{"compound": "Ba3O9Ti2Zr", "space_group": "P-3m1, No. 164", "method": "r²SCAN", "remark": "has imaginary modes", "frequency of the most unstable phonon mode [cm-1]": -122, "upper limit of the phonon spectrum [cm-1]": 778}
{"compound": "Ba3Y2ReO9", "space_group": "P-3m1", "method": "r²SCAN", "remark": "has imaginary modes", "frequency of the most unstable phonon mode [cm-1]": -396}
{"compound": "Ba2GaTe4", "space_group": "P2_1/m, No. 11", "method": "r2SCAN+rVV10", "remark": "has imaginary modes", "frequency of the most unstable phonon mode [cm-1]": -111, "upper limit of the phonon spectrum [cm-1]": 230}
{"compound": "BiCa3Sb", "space_group": "Pmmn, No. 59", "method": "r2SCAN+rVV10", "remark": "has imaginary modes", "frequency of the most unstable phonon mode [cm-1]": -36, "upper limit of the phonon spectrum [cm-1]": 241, "frequency of the highest longitudinal optical (LO) mode at the Γ point [cm-1]": 241}
{"compound": "lead zirconium oxide (PbZrO3)", "space_group": "Imma, No. 74", "method": "r²SCAN", "remark": "has imaginary modes", "frequency of the most unstable phonon mode [cm-1]": -67, "upper limit of the phonon spectrum [cm-1]": 776}
{"compound": "AsO6Y3", "space_group": "Cmc2_1, No. 36", "method": "r²SCAN", "remark": "has imaginary modes", "frequency of the most unstable phonon mode [cm-1]": -92, "upper limit of the phonon spectrum [cm-1]": 732, "frequency of the highest longitudinal optical (LO) mode at the Γ point [cm-1]": 728}
{"compound": "Cu3ZnF7", "space_group": "R3m", "method": "r²SCAN", "remark": "has imaginary modes", "frequency of the most unstable phonon mode [cm-1]": -72}
{"compound": "F11SrZr2", "space_group": "Ibam, No. 72", "method": "r²SCAN", "remark": "has imaginary modes", "frequency of the most unstable phonon mode [cm-1]": -67}
{"compound": "Bi4CaS7", "space_group": "Cm, No. 8", "method": "r2SCAN+rVV10", "remark": "has imaginary modes", "frequency of the most unstable phonon mode [cm-1]": -13, "upper limit of the phonon spectrum [cm-1]": 312, "frequency of the highest longitudinal optical (LO) mode at the Γ point [cm-1]": 312}
{"compound": "high-temperature clinopyroxene CrLiO6Si2", "method": "r2SCAN+U", "remark": "has imaginary modes", "frequency of the most unstable phonon mode [cm-1]": -54, "upper limit of the phonon spectrum [cm-1]": 1187, "frequency of the highest longitudinal optical (LO) mode at the Γ point [cm-1]": 1187}
{"compound": "Al5Fe4Ga", "space_group": "Pmmm, No. 47", "method": "r²SCAN", "remark": "has imaginary modes", "frequency of the most unstable phonon mode [cm-1]": -39, "upper limit of the phonon spectrum [cm-1]": 419}
{"compound": "CaF6Sn", "space_group": "Fm-3m, No. 225", "method": "r²SCAN", "remark": "has imaginary modes", "frequency of the most unstable phonon mode [cm-1]": -23, "upper limit of the phonon spectrum [cm-1]": 643, "frequency of the highest longitudinal optical (LO) mode at the Γ point [cm-1]": 643}
{"compound": "AsBa2F7", "space_group": "C2/c, No. 15", "method": "r²SCAN", "remark": "has imaginary modes", "frequency of the most unstable phonon mode [cm-1]": -32, "upper limit of the phonon spectrum [cm-1]": 594, "frequency of the highest longitudinal optical (LO) mode at the Γ point [cm-1]": 594}
{"compound": "Ba4La2Nb2O18Ti3", "space_group": "R-3m, No. 166", "method": "r²SCAN", "remark": "has imaginary modes", "frequency of the most unstable phonon mode [cm-1]": -109, "upper limit of the phonon spectrum [cm-1]": 838, "frequency of the highest longitudinal optical (LO) mode at the Γ point [cm-1]": 838}
{"compound": "IrO5Y", "space_group": "C2/c, No. 15", "method": "r²SCAN", "remark": "has imaginary modes", "frequency of the most unstable phonon mode [cm-1]": -59}
{"compound": "O11SrTa2V2", "space_group": "Cm, No. 8", "method": "r²SCAN", "remark": "has imaginary modes", "frequency of the most unstable phonon mode [cm-1]": -40, "upper limit of the phonon spectrum [cm-1]": 1045, "frequency of the highest longitudinal optical (LO) mode at the Γ point [cm-1]": 1045}
{"compound": "Ca2O4Ti", "space_group": "I4/mmm, No. 139", "method": "r²SCAN", "remark": "has imaginary modes", "frequency of the most unstable phonon mode [cm-1]": -142, "upper limit of the phonon spectrum [cm-1]": 896, "frequency of the highest longitudinal optical (LO) mode at the Γ point [cm-1]": 824}
{"compound": "Pr3IrO7", "space_group": "Cmcm", "method": "r²SCAN", "remark": "has imaginary modes", "frequency of the most unstable phonon mode [cm-1]": -374}
{"compound": "CsLu2Cu3Se5", "space_group": "Cmcm", "method": "r²SCAN", "remark": "has imaginary modes", "frequency of the most unstable phonon mode [cm-1]": -32, "upper limit of the phonon spectrum [cm-1]": 233, "frequency of the highest longitudinal optical (LO) mode at the Γ point [cm-1]": 233}
{"compound": "MgHf(SO4)3", "space_group": "R3c", "method": "r²SCAN", "remark": "has imaginary modes", "frequency of the most unstable phonon mode [cm-1]": -34, "upper limit of the phonon spectrum [cm-1]": 1381}